When scandium substituting for zirconium in m-ZrO<sub>2</sub> is calculated with DFT-HSE06 (remark: the host may rearrange around Sc_Zr(+1)), the donor level (0/+) above E<sub>v</sub> is 0.34 eV and the donor ionization energy (0/+) is 4.87 eV. We ran DD-RSH-CAM on nitrogen substituting for tellurium in CsTmZnTe<sub>3</sub> (Cmcm, orthorhombic) (site (0, 0.38, 0.55), multiplicity 8, Wyckoff letter f) (remark: 4f levels left out) and found that its transition level (-/+) above E<sub>v</sub> is 0.51 eV and its transition level (-/+) below E<sub>c</sub> is 1.96 eV. We ran DFT-HSE06 on oxygen on the selenium site in YCuOSe (P4/nmm, tetragonal) and found that its transition level (2-/0) above E<sub>v</sub> is 1.59 eV and its transition level (2-/0) below E<sub>c</sub> is 0.84 eV. When Si vacancy in SrTiSiO5 (C2/c) is calculated with r2SCAN with HSE06 band edges, the transition level (3+/4+) above E<sub>v</sub> is 1.02 eV, the transition level (3+/4+) below E<sub>c</sub> is 3.50 eV, the triple donor level (2+/3+) above E<sub>v</sub> is 1.59 eV, the triple donor level (2+/3+) below E<sub>c</sub> is 2.93 eV, the double donor level (+/2+) above E<sub>v</sub> is 1.79 eV and the double donor level (+/2+) below E<sub>c</sub> is 2.73 eV. We ran DFT-r2SCAN on the complex formed by tin substituting for hafnium and tin substituting for hafnium in monoclinic HfO<sub>2</sub> and found that its transition level (2-/0) above E<sub>v</sub> is 3.74 eV. We ran r2SCAN+rVV10 with HSE06 band edges on Ti on Nb's site in AgCu2NbSe4 (P-42m) and found that its acceptor ionization energy (-/0) is 0.23 eV and its acceptor level (-/0) below E<sub>c</sub> is 1.79 eV. When a hydrogen interstitial in sanmartinite (ZnWO<sub>4</sub>) is calculated with DFT-HSE06 (remark: further charges may be stable), the donor level (0/+) above E<sub>v</sub> is 4.06 eV and the donor ionization energy (0/+) is 0.32 eV. When interstitial O in T-YTaO4 (I41/a) is calculated with DFT-HSE06, the transition level (0/2+) above E<sub>v</sub> is 0.93 eV, the transition level (0/2+) below E<sub>c</sub> is 5.12 eV, the transition level (2-/0) above E<sub>v</sub> is 2.49 eV and the transition level (2-/0) below E<sub>c</sub> is 3.56 eV.